Computed values

HSE gives AlRu2Mn in R-3m a volume of the conventional unit cell (hexagonal axes, 12 atoms) of 159.1 Å³. GGA-PBEsol gives niggliite (SnPt) a volume of the conventional unit cell (Z = 2) of 80.12 Å³. r²SCAN+rVV10 predicts that Sr4N2IBr in R-3m has a volume of the conventional unit cell (hexagonal axes) of 608.4 Å³ and a number of formula units Z of 3. r²SCAN predicts that Mg2Ni in C2/m has a volume of the conventional unit cell (Z = 2) of 98.38 Å³. r²SCAN predicts that Ag2CsF6 in I422 has a volume of the conventional unit cell of 321.3 Å³, a number of formula units Z of 2 and a volume per atom of 17.85 Å³. WC predicts that AgInS2 in P3m1 has a volume of the conventional unit cell of 96.53 Å³, a number of atoms in the cell of 4 and a volume per atom of 24.13 Å³. GGA-PBEsol predicts that Fe2V3Nb3 in C2/m has a volume of the conventional unit cell (16 atoms) of 221.3 Å³ and a volume per atom of 13.83 Å³. r²SCAN predicts that AuPtMgBa2 in P4/nmm has a volume of the conventional unit cell (Z = 2) of 318.4 Å³. OFR2 gives TiRuPtAl in P4mm a volume of the conventional unit cell (Z = 1) of 57.21 Å³. r²SCAN predicts that CdPdAg2 in P4/mmm has a volume of the conventional unit cell of 68.56 Å³ and a number of formula units Z of 1. GGA-PBEsol predicts that CdS in P63mc has a volume of the conventional unit cell (Z = 4) of 196.9 Å³. r²SCAN+rVV10 gives Zn2PtNiSr in Cmcm a volume of the conventional unit cell of 364.4 Å³ and a number of atoms in the cell of 20. r²SCAN+U+rVV10 gives W2K4OCl10 in I4/mmm a volume of the conventional unit cell of 873.8 Å³, a number of atoms in the cell of 34 and a volume per atom of 25.70 Å³. r²SCAN+rVV10 gives Ti2CN4 in P-3m1 a volume of the conventional unit cell of 72.87 Å³ and a number of atoms in the cell of 7. CHGNet 0.3.0 (machine-learned potential) gives InAlCu4S6 in Cm a volume of the conventional unit cell of 463.2 Å³ and a number of atoms in the cell of 24. GGA-PBEsol predicts that low quartz (SiO2) has a volume of the conventional unit cell of 112.5 Å³, a number of formula units Z of 3 and a volume per atom of 12.50 Å³. r²SCAN predicts that InBa2SbO6 in R-3 (remark: doubtful) has a volume of the conventional unit cell (hexagonal axes) of 427.5 Å³ and a number of formula units Z of 3. r²SCAN gives La5N4H in C2/m a volume of the conventional unit cell of 370.4 Å³, a number of atoms in the cell of 20 and a volume per atom of 18.52 Å³. r²SCAN+rVV10 predicts that Mg3GeTe in P4/nmm has a volume of the conventional unit cell (Z = 2) of 256.1 Å³ and a volume per atom of 25.61 Å³. r²SCAN+U predicts that FeCu2Li3O6 in C2/m has a volume of the conventional unit cell (24 atoms) of 210.2 Å³ and a volume per atom of 8.760 Å³. vdW-DF-cx predicts that AlCuLa2 in P4/mmm has a volume of the conventional unit cell of 99.18 Å³, a number of atoms in the cell of 4 and a volume per atom of 24.80 Å³. r²SCAN gives double perovskite YNaCs2F6 a volume of the conventional unit cell (Z = 4) of 731.8 Å³. AM05 gives MgGeN2 in P3m1 a volume of the conventional unit cell (4 atoms) of 49.09 Å³. r²SCAN+rVV10 predicts that cuprite (Cu2O) has a volume of the conventional unit cell of 76.42 Å³ and a number of formula units Z of 2. rVV10 gives Ga2Se2Te in R-3m a volume of the conventional unit cell (hexagonal axes) of 372.4 Å³ and a number of formula units Z of 3. PET-MAD-S 1.6 (machine-learned potential) gives SnGe5C2 in R3m a volume of the conventional unit cell (hexagonal axes) of 448.0 Å³, a number of formula units Z of 3 and a volume per atom of 18.67 Å³. SevenNet-0 (machine-learned potential) predicts that Ga2Ti6O in Fm-3m has a volume of the conventional unit cell of 542.0 Å³ and a number of formula units Z of 4. HSE gives PdLi2C2 in P-3m1 a volume of the conventional unit cell (Z = 1) of 66.15 Å³. r²SCAN+rVV10 predicts that SbTe in Fm-3m has a volume of the conventional unit cell of 246.1 Å³ and a number of atoms in the cell of 8. GGA-PBEsol predicts that Hg4Cd4S7Se in P3m1 has a volume of the conventional unit cell of 407.2 Å³ and a number of atoms in the cell of 16. GGA-PBEsol gives InAlGa2AsSb3 in Cm a volume of the conventional unit cell (16 atoms) of 456.4 Å³ and a volume per atom of 28.53 Å³. GGA-PBEsol gives TaZrSi2 in Pmmm a volume of the conventional unit cell of 65.75 Å³, a number of formula units Z of 1 and a volume per atom of 16.44 Å³.